Calculated properties

compound & functional & remark & refractive index at 633 nm \\
\hline
melt-quenched amorphous B$_{0.5}$N$_{0.5}$ (2.735 g/cm3) & r2SCAN with HSE06's shift & a learned potential made the glass; this method failed a lab check: refractive index & 2.148 \\